DFT results

Formula	Symmetry	measured	Method	Remark	Result
monoclinic Tl₄AlF₇	C2/m, monoclinic	-	HSE06 hybrid DFT	-	computed least direct gap 4.47 eV; computed band gap with spin-orbit coupling 4.00 eV; computed least direct gap with spin-orbit coupling 4.29 eV
triclinic samarium selenite (Sm₂(SeO₃)₃)	P1̄, triclinic	-	HSE06 hybrid DFT	4f levels left out	computed least direct gap 5.34 eV
monoclinic La₃Cr₄AmO₁₂	Pm, monoclinic	-	HSE06 hybrid DFT	-	computed least direct gap 3.07 eV
orthorhombic CdAsP	I2₁2₁2₁, orthorhombic	-	HSE06 hybrid DFT	-	computed least direct gap 1.76 eV
triclinic AuSe₄S₂Cl₂	P1̄, triclinic	-	HSE06 hybrid DFT	-	computed least direct gap 1.17 eV; computed band gap with spin-orbit coupling 1.04 eV
monoclinic Ag₂MgGeS₄	Pc, monoclinic	-	HSE06 hybrid DFT	-	computed least direct gap 2.57 eV
trigonal lead ferrocyanide (Pb₂Fe(CN)₆)	P3̄, trigonal	-	HSE06 hybrid DFT	-	computed least direct gap 4.77 eV; computed band gap with spin-orbit coupling 4.25 eV; computed least direct gap with spin-orbit coupling 4.28 eV
trigonal SrCeCu₂Si₂	P3̄m1, trigonal	-	HSE06 hybrid DFT	-	computed least direct gap 0.45 eV; computed band gap with spin-orbit coupling 0.00 eV
triclinic C₁₁H₁₃N₅O₅	P1, triclinic	-	HSE06 hybrid DFT	-	computed least direct gap 4.05 eV; computed band gap with spin-orbit coupling 4.05 eV
Hf3Pt3Sb4	I-43d	-	r2SCAN meta-GGA	-	computed least direct gap 1.27 eV; computed band gap with spin-orbit coupling 0.90 eV
orthorhombic barium sulfate (BaSO₄)	Pnma, orthorhombic	-	HSE06 hybrid DFT	-	computed least direct gap 8.17 eV; computed band gap with spin-orbit coupling 8.13 eV
zinc-blende AlAs	F-43m	smallest direct gap = 2.95 eV (cubic), band gap = 2.16 eV (approximate), density = 3.7 g/cm³ (zincblende, 298 K)	HSE06+D3	-	computed least direct gap 3.16 eV; computed band gap with spin-orbit coupling 1.93 eV; density 3.82 g/cm³; energy above competing phases -547 meV/atom
monoclinic Cr₂TiSe₄	C2/m, monoclinic	-	HSE06 hybrid DFT	-	computed least direct gap 0.28 eV
monoclinic NaAgAl₂O₄	P2₁, monoclinic	-	HSE06 hybrid DFT	-	computed least direct gap 3.51 eV
rhombohedral BaMn₃(CO₃)₄	R32, rhombohedral	-	r²SCAN+U	-	computed least direct gap 4.28 eV
TlCoTiS3	P21/m	-	HSE06 hybrid DFT	-	computed least direct gap 1.16 eV; computed band gap with spin-orbit coupling 1.03 eV